Co5 Fe3 in No. 25 was studied in EAM (force field), where its cell volume V (Z = 1) equals 90.12 Å³ and its volume per atom equals 11.27 Å³.
Cr1 Mo5 Ta6 in No. 71 was studied in r²SCAN, where its conventional cell volume (Z = 2) equals 391.9 Å³ and its volume per atom equals 16.33 Å³.
Within GGA-PBE, C4 Ru1 Sc3 in No. 12 is found to have a cell volume V (Z = 4) of 371.8 Å³ and a volume per atom of 11.62 Å³.
Au1 Rb1 in No. 63 was studied in r²SCAN, where its cell volume (8 atoms) equals 288.1 Å³.
CsSrAsSe4 in P21/m was studied in r²SCAN+rVV10, where its cell volume (Z = 2) equals 457.8 Å³ and its volume per atom equals 32.70 Å³.
Within optB86b-vdW, WOBr2 in C2/m is found to have a cell volume (Z = 4) of 346.4 Å³.
Within GGA-PBEsol, CuSbTe2 in R-3m is found to have a conventional cell volume (hexagonal axes, 12 atoms) of 295.0 Å³ and a volume per atom of 24.59 Å³.
Within GGA-PBE, Hg2 S3 Te6 Zn7 in No. 8 is found to have a unit cell volume of 993.0 Å³ and a number of formula units Z of 2.